{"formula": "orthorhombic ScCu2Ga3", "sg": "Immm, #71", "xc": "r²SCAN", "energy above hull (E_hull) [meV atom⁻¹]": 62, "cohesive energy [eV per atom]": 3.73, "density of states at the Fermi level [per eV per atom]": 0.32, "band value of the electronic specific heat coefficient [mJ/(mol K²)]": 4.56, "density ρ [g/cm^3]": 6.76}
{"formula": "monoclinic Y6Ge2BiTe3", "sg": "C2/m, #12", "xc": "r2SCAN+rVV10", "energy above hull (E_hull) [meV atom⁻¹]": 2, "cohesive energy [eV per atom]": 5.11, "density of states at the Fermi level [per eV per atom]": 0.20, "band value of the electronic specific heat coefficient [mJ/(mol K²)]": 5.8, "density ρ [g/cm^3]": 6.20, "formation energy E_f calculated with spin–orbit coupling (SOC) [eV per atom]": -1.421}
{"formula": "tetragonal Nb2Ru5B2Sb", "sg": "P4/mbm, #127", "xc": "r²SCAN", "energy above hull (E_hull) [meV atom⁻¹]": 0.0, "cohesive energy [eV per atom]": 6.39, "density of states at the Fermi level [per eV per atom]": 0.19, "band value of the electronic specific heat coefficient [mJ/(mol K²)]": 4.6, "density ρ [g/cm^3]": 10.39, "formation energy E_f calculated with spin–orbit coupling (SOC) [eV per atom]": -0.458}
{"formula": "monoclinic Hf2Zr3Rh2", "sg": "C2/m, #12", "xc": "r²SCAN", "energy above hull (E_hull) [meV atom⁻¹]": 70, "cohesive energy [eV per atom]": 6.28, "density of states at the Fermi level [per eV per atom]": 1.18, "band value of the electronic specific heat coefficient [mJ/(mol K²)]": 19.39, "density ρ [g/cm^3]": 9.71, "formation energy E_f calculated with spin–orbit coupling (SOC) [eV per atom]": -0.474}